Calculated properties

Crystal	Symmetry	Case	Theory	Remark	Result
CuGe$_{4}$Zr$_{2}$	Cmcm, orthorhombic	n-type carriers	r2SCAN+SOC	The undoped crystal's own electrons and holes change the coefficient by 10 μV/K or more up to 10²⁰ per cm³ at 300 K, up to 10²¹ at 600 K and up to 10²¹ at 900 K, and the second set's often at heavier doping and lower temperature too. Those values, of which some even have their sign reversed, hang on the overlap, and on giving electrons and holes the same relaxation time	Seebeck coefficient at 300 K (doping 1e+18 per cm³) 6 μV/K; Seebeck coefficient at 300 K (doping 1e+19 per cm³) 6 μV/K
K4SiGeP4	I222	-	GGA-PBEsol	-	lowest optical phonon at the zone centre (negative if imaginary) 75.89 cm⁻¹; mean electronic relative permittivity 5.910; long-wavelength refractive index (mean over directions) 2.431
CuP$_{3}$Si$_{2}$	Cmc2$_{1}$, orthorhombic	-	HSEsol	-	electronic permittivity 11.10; lowest optical vibration at Γ 88 cm⁻¹; highest vibration at Γ, with the longitudinal shift 558 cm⁻¹
Y4GeTe4	C2/m	-	r2SCAN+rVV10	-	mean Bader basin volume (Y) 16.4 Å³; mean Bader basin volume (Ge) 36.9 Å³; mean Bader basin volume (Te) 44.3 Å³
ordered Mg$_{0.5}$Zn$_{0.5}$Te	I$\bar{4}$2d, tetragonal	-	r2SCAN+rVV10	-	energy above hull 16 meV/atom; cohesive energy 2.89 eV/atom; density 4.66 g/cm³; formation energy with spin-orbit coupling -0.757 eV/atom
Bi$_{3}$Eu$_{4}$	I$\bar{4}$3d, cubic	-	r2SCAN+rVV10	-	mean Bader basin volume (Eu) 23.0 Å³; mean Bader basin volume (Bi) 48.0 Å³
Mg2CdSe3	Cc	N on Se's site, site 4a at 0.37 0.26 0.63	r2SCAN+rVV10 with HSE06 band edges	-	emission width at 300 K (electron capture at charge 0) 0.40 eV
Hf$_{2}$P$_{3}$Y	Immm, orthorhombic	-	r²SCAN	-	calculated band gap 0.00 eV